Ba2MgTeO6 (Fm-3m) / r2SCAN meta-GGA / strongest infrared line: 276 cm-1 / strongest infrared line's intensity: 2412 km/mol / total infrared intensity: 6725 km/mol / highest polar longitudinal frequency: 701 cm-1
β-arsenic telluride / HSE06+D3 / calculated least direct gap: 0.28 eV / density: 6.83 g/cm³ / energy above competing phases: 10 meV/atom [observed: As2Te3 (C2/m): density 6 g/cm³ (300 K); As2Te3 (monoclinic, C2/m): band gap 1.0 eV (0 K)]
W2VCN2 (No. 5) / HSE06 hybrid DFT / calculated band gap: 0.0 eV
RhTi3 (No. 223) / DFT (PBEsol) / lowest optical phonon at the zone centre (negative if imaginary): 111.8 cm⁻¹
NpBa2S4 (No. 55) / r2SCAN+rVV10 / mean Bader basin volume (Ba): 27.1 Å³ / mean Bader basin volume (Np): 19.8 Å³ / mean Bader basin volume (S): 32.3 Å³
(131) SnAg4Pd2 surface (No. 65) / r2SCAN+rVV10 / surface energy: 1.4 J/m²
Nb3Rh3Pd2 (Immm) / r2SCAN meta-GGA / elastic constant (C11): 339 GPa / elastic constant (C12): 208 GPa / elastic constant (C13): 180 GPa / elastic constant (C22): 283 GPa / elastic constant (C23): 191 GPa / elastic constant (C33): 297 GPa
GaRuBaP (No. 129) / r2SCAN meta-GGA / permittivity at 633 nm (ε1): -4.8 / permittivity at 633 nm (ε2): 10
SnAuSm (No. 186) / r2SCAN meta-GGA / mean Bader basin volume (Sm): 19.4 Å³ / mean Bader basin volume (Au): 27.6 Å³ / mean Bader basin volume (Sn): 25.9 Å³
Ag3B2 (No. 14) / r2SCAN meta-GGA / density: 8.68 g/cm³ / energy above competing phases: 96 meV/atom / cohesive energy: 4.10 eV/atom / states at Fermi level: 0.21 per eV per atom
WCrBa2O6 (No. 139), at 600 K / r2SCAN+U / lattice thermal conductivity (a): 2.8 W/(m K) / lattice thermal conductivity (b): 2.8 W/(m K) / lattice thermal conductivity (c): 1.6 W/(m K)
ordered TiIn0.2Ga0.8 (No. 123) / r2SCAN meta-GGA / colour CIELAB (L*): 75 / colour CIELAB (a*): 0.00 / colour CIELAB (b*): 2 / colour CIELAB (C*): 2
PbBrCl (Pnma), electrons / HSE06 with spin–orbit coupling / Seebeck coefficient at 900 K (doping 1e+18 per cm³): -783 μV/K / Seebeck coefficient at 900 K (doping 1e+19 per cm³): -585 μV/K / Seebeck coefficient at 900 K (doping 1e+20 per cm³): -387 μV/K / Seebeck coefficient at 900 K (doping 1e+21 per cm³): -192 μV/K
MnPS3 (manganese phosphorus trisulfide) (No. 12), on the r2SCAN+rVV10 structure / HISS / calculated band gap: 3.5 eV [observed: band gap 3.0 eV (monoclinic)]
BaPdGe (P213) / r2SCAN meta-GGA / unscreened plasma energy of free electrons: 2.14 eV / lowest plasmon: 9.93 eV / sunlight absorbed by an opaque piece: 50 % / daylight through a 10 nm film: 26 % / mean interband ε2 from 800 to 2500 nm: 26
Bi3Pt2Ca3 (No. 63) / r2SCAN+rVV10 / calculated band gap: 0.0 eV
AlTlS2 (No. 140) / SG4 / energy of formation: -0.7 eV per atom
AlY3C3 (No. 51) / r2SCAN+rVV10 / field gradient Vzz (Al): -4.00 ×10²¹ V/m² / field gradient's asymmetry (Al): 0.06 / quadrupole coupling size (Al): 14.2 MHz / highest NQR line (Al): 4.25 MHz
Co2TmB2C (No. 139) / r2SCAN meta-GGA / net moment without 4f moments: 0.00 μB per formula unit
La9Al3N2 (P-3m1) / r2SCAN meta-GGA / electrons outside the atoms per formula unit: 0.15
orthorhombic BaCu2Se2 (001)/tetragonal BaTiO3 (100), fit 2 / r2SCAN+rVV10 / work of separation: 1.03 J/m² / shortest distance across: 2.55 Å / interface dipole: -1.25 eV
(015) VTa2B4 surface (No. 71) / DFT (PBEsol) / work function: 4.8 eV
W3Zr2Si4 (No. 62) / r2SCAN meta-GGA / states at the Fermi level per eV per atom of its element (Zr 4d): 0.62 / states at the Fermi level per eV per atom of its element (W 5d): 0.75 / states at the Fermi level per eV per atom of its element (Si 3p): 0.11
Os4Ca3Si4 (No. 217) / r2SCAN meta-GGA / bulk modulus: 143 GPa